Within r2SCAN, trigonal Ca$_{3}$Mg$_{2}$Cu$_{2}$As$_{4}$ [P-3m1, trigonal] is found to have a bulk modulus of 63 GPa.
Si on Mg's site in forsterite (Mg2SiO4) [Pnma] (site 4c at 0.22 0.25 0.49) was studied in r2SCAN with HSE06 band edges (remark: further charges may be stable), where its emission width at 300 K (hole capture at charge 0) equals 0.91 eV.
Within SCAN0, the $\mathrm{H_{i}}^{0}$ defect in trigonal LaNiO$_{6}$At [P312, trigonal] (27-atom simulation cell) (remark: doubtful) is found to have a theoretical widest gap near the Fermi level of 1.920 eV.
trigonal ZrMnSb$_{2}$ [P-3m1, trigonal] was studied in r2SCAN, where its field gradient Vzz (Zr) equals -5.64 ×10²¹ V/m², its field gradient's asymmetry (Zr) equals 0.00, its quadrupole coupling size (Zr) equals 24.0 MHz, its highest NQR line (Zr) equals 7.20 MHz, its field gradient Vzz (Mn) equals -2.89 ×10²¹ V/m² and its field gradient's asymmetry (Mn) equals 0.00.